Calculated properties

Ag2 Ge1 Rb2 Se4 in No. 70 was studied in r2SCAN+rVV10 shifted to the HSE06 gap, where its calculated onset above band gap equals 0.29 eV, its onset of direct absorption at 10 per μm equals 2.94 eV, its direct absorption at 589 nm equals 0.00 per μm and its efficiency of an ideal solar cell 0.5 μm thick by direct absorption equals 10.9 %.